We ran DFT-r2SCAN on half-Heusler BiPdDy (remark: without LO-TO splitting) and found that its highest zone-center phonon frequency is 138 cm⁻¹. When chalcopyrite zinc silicon nitride ((110)-plane biaxial strain: +2%, cell clamped out of plane) is calculated with DFT-r2SCAN (remark: without LO-TO splitting), the highest zone-center phonon frequency is 855 cm⁻¹. When rhombohedral Sb6GaP3As4 (R3m) (lattice fixed to that of In6GaP3As4) is calculated with DFT-r2SCAN (remark: without LO-TO splitting), the highest zone-center phonon frequency is 240 cm⁻¹. We ran DFT-r2SCAN on La2SeSF2 (P4mm) (remark: without LO-TO splitting) and found that its highest zone-center phonon frequency is 318 cm⁻¹. We ran DFT-HSE06 on rhombohedral WTi4 (R-3m) (remark: without LO-TO splitting) and found that its highest zone-center phonon frequency is 272 cm⁻¹. When trigonal Zn4CdMgS6 (P3m1) is calculated with DFT-PBEsol (remark: without LO-TO splitting), the highest zone-center phonon frequency is 393 cm⁻¹. When Ba2NBr (R-3m) is calculated with r2SCAN+rVV10 (remark: without LO-TO splitting), the highest zone-center phonon frequency is 356 cm⁻¹. We ran DFT-PBEsol on rhombohedral AlGa3InSb5 (R3m) ((0001) biaxial strain, ε = +2%) (remark: without LO-TO splitting) and found that its highest zone-center phonon frequency is 309 cm⁻¹. We ran DFT-r2SCAN on orthorhombic Ta3LaO9 (Pnma) (remark: without LO-TO splitting) and found that its highest zone-center phonon frequency is 906 cm⁻¹. When orthorhombic lanthanum tantalum oxynitride (LaTaON2) (Fmmm) is calculated with DFT-r2SCAN (remark: has imaginary modes; without LO-TO splitting), the highest zone-center phonon frequency is 910 cm⁻¹. When tetragonal Sc3C4 (P4/mnc) is calculated with DFT-r2SCAN (remark: without LO-TO splitting), the highest zone-center phonon frequency is 1721 cm⁻¹. When Cd2TeSe (P3m1) is calculated with r2SCAN+rVV10 (remark: without LO-TO splitting), the highest zone-center phonon frequency is 177 cm⁻¹. When trigonal SnTiHfO6 (P312) is calculated with DFT-r2SCAN (remark: without LO-TO splitting), the highest zone-center phonon frequency is 729 cm⁻¹. We ran DFT-r2SCAN on PdSb2O6 (P-31m) (remark: without LO-TO splitting) and found that its highest zone-center phonon frequency is 662 cm⁻¹. We ran rVV10 on GaAlS2 (P-6m2) (remark: without LO-TO splitting) and found that its highest zone-center phonon frequency is 477 cm⁻¹. We ran PET-OMat-S (machine-learned potential) on hexagonal MgHf4C2As (P-6m2) (remark: without LO-TO splitting) and found that its highest zone-center phonon frequency is 558 cm⁻¹. We ran DFT-PBEsol on K3RbCl4 (Cmmm) (remark: without LO-TO splitting) and found that its highest zone-center phonon frequency is 152 cm⁻¹. When LiB (P63/mmc) is calculated with DFT-PBEsol (remark: without LO-TO splitting), the highest zone-center phonon frequency is 1405 cm⁻¹. We ran DFT-PBEsol on orthorhombic GaZn2AgBa (Imm2) (under 4 GPa) (remark: without LO-TO splitting) and found that its highest zone-center phonon frequency is 198 cm⁻¹. When half-Heusler CoZrAs is calculated with DFT-r2SCAN (remark: without LO-TO splitting), the highest zone-center phonon frequency is 252 cm⁻¹. When monoclinic WCr5 (C2/m) is calculated with DFT-PBEsol (remark: without LO-TO splitting), the highest zone-center phonon frequency is 356 cm⁻¹. We ran PET-OMAD-S (machine-learned potential) on trigonal BiIn2Au2 (P3m1) (remark: without LO-TO splitting) and found that its highest zone-center phonon frequency is 137 cm⁻¹. When Sr2MnO2F2 (I4/mmm) (on the lattice of Sr2CuO2F2) is calculated with MACE-MPA-0 (machine-learned potential) (remark: without LO-TO splitting), the highest zone-center phonon frequency is 534 cm⁻¹. We ran MACE-MPA-0 (machine-learned potential) on HfZrCu2 (P4mm) (remark: without LO-TO splitting) and found that its highest zone-center phonon frequency is 171 cm⁻¹.